Simulation summary

revPBE gives Zr2Ga (No. 140) a cell volume (Z = 4) of 250.0 Å³.

GGA-PBE predicts that gadolinium nitride (No. 225) has a unit-cell volume of 123.8 Å³, a number of formula units Z of 4 and a volume per atom of 15.48 Å³.

r²SCAN predicts that HgMg3Zn2S4Se2 (No. 8) has a unit-cell volume (24 atoms) of 556.8 Å³.

r²SCAN+rVV10 gives zirconium tungstate (No. 15) a unit cell volume of 559.7 Å³, a number of formula units Z of 4 and a volume per atom of 12.72 Å³.

GFN1-xTB (tight binding) gives Ag7Ge (No. 225) a unit-cell volume (Z = 4) of 596.9 Å³.

GGA-PBEsol predicts that Sn2Ge3Se3Te2 (No. 160) has a conventional cell volume (hexagonal axes) of 761.8 Å³ and a number of atoms in the cell of 30.

r²SCAN+rVV10 gives K3NbS4 (No. 62) a cell volume V (32 atoms) of 916.8 Å³.

r²SCAN+rVV10 predicts that Pt2O2SeS (No. 6) has a cell volume of 87.79 Å³, a number of formula units Z of 1 and a volume per atom of 14.63 Å³.

SevenNet-0+D3(BJ) (machine-learned potential) gives ferroelectric lithium niobate a unit cell volume (hexagonal axes) of 322.8 Å³ and a number of atoms in the cell of 30.

MACE-MPA-0 (machine-learned potential) gives Nb15Mn (No. 65) a unit cell volume (Z = 2) of 570.5 Å³ and a volume per atom of 17.83 Å³.

GGA-PBEsol gives Cs2AuSbI6 (No. 123) a unit cell volume of 410.6 Å³ and a number of atoms in the cell of 10.

DFT-LDA gives Sn2BiTaO6 (Pmm2) a volume of the unit cell (10 atoms) of 157.7 Å³ and a volume per atom of 15.77 Å³.

r²SCAN predicts that ScInN2 (P-4m2) has a unit cell volume of 59.96 Å³ and a number of formula units Z of 1.

r²SCAN predicts that Pd5Ag4 (No. 139) has a volume of the conventional unit cell of 285.5 Å³ and a number of atoms in the cell of 18.

r²SCAN+rVV10 predicts that Ga4Al2Te3S3 (No. 8) has a unit-cell volume (Z = 2) of 647.5 Å³.

r²SCAN gives SrLa2CuO5 (No. 12) a cell volume of 568.8 Å³, a number of atoms in the cell of 36 and a volume per atom of 15.80 Å³.